formula & space group & method & remark & alloy formation enthalpy from the I4/mmm parent compounds Ni₂Al₃ and Cu₂Al₃ [meV per atom] \\
\hline
Cu-Ni-Al compound Cu₃NiAl₆ & Amm2 & HSE06 hybrid DFT & doubtful: the cell and its end members may not have kept one structure & 23.57 \\